{"compound": "BaSbAs₂", "space_group": "C2/m, no. 12", "method": "r²SCAN+rVV10", "elastic stiffness C46 [GPa]": 2.2}
{"compound": "C₂H₉CoNO₇P₂", "space_group": "P1̄, no. 2", "method": "r²SCAN+U+rVV10", "elastic stiffness C45 [GPa]": -1.8, "elastic stiffness C46 [GPa]": -2.4, "elastic stiffness C56 [GPa]": -5.6}
{"compound": "HfTi₄Zn", "space_group": "P4/mmm, no. 123", "method": "r2SCAN meta-GGA", "elastic stiffness C11 [GPa]": 188, "elastic stiffness C12 [GPa]": 50.4, "elastic stiffness C13 [GPa]": 102, "elastic stiffness C33 [GPa]": 140, "elastic stiffness C44 [GPa]": 82.4, "elastic stiffness C66 [GPa]": 26.5}
{"compound": "CaCo₂BP", "space_group": "I4mm, no. 107", "method": "r2SCAN meta-GGA", "elastic stiffness C11 [GPa]": 284, "elastic stiffness C12 [GPa]": 80.6, "elastic stiffness C13 [GPa]": 55.6, "elastic stiffness C33 [GPa]": 106, "elastic stiffness C44 [GPa]": 69.0, "elastic stiffness C66 [GPa]": 134}
{"compound": "Ca₂PF", "space_group": "Pmmn, no. 59", "method": "r2SCAN meta-GGA", "elastic stiffness C11 [GPa]": 127, "elastic stiffness C12 [GPa]": 27.4, "elastic stiffness C13 [GPa]": 26.8, "elastic stiffness C22 [GPa]": 113, "elastic stiffness C23 [GPa]": 50.5, "elastic stiffness C33 [GPa]": 89.9}
{"compound": "MgRh₄Zn₂Ge", "space_group": "P4/mmm, no. 123", "method": "r2SCAN meta-GGA", "elastic stiffness C11 [GPa]": 317, "elastic stiffness C12 [GPa]": 112, "elastic stiffness C13 [GPa]": 130, "elastic stiffness C33 [GPa]": 271, "elastic stiffness C44 [GPa]": 99.7, "elastic stiffness C66 [GPa]": 78.7}
{"compound": "Fe₂NiIr₅", "space_group": "I4/mmm, no. 139", "method": "r2SCAN meta-GGA", "elastic stiffness C11 [GPa]": 521, "elastic stiffness C12 [GPa]": 131, "elastic stiffness C13 [GPa]": 222, "elastic stiffness C33 [GPa]": 421, "elastic stiffness C44 [GPa]": 199, "elastic stiffness C66 [GPa]": 115}
{"compound": "rhombohedral SbI₃", "method": "r²SCAN+rVV10", "elastic stiffness C15 [GPa]": 2.4}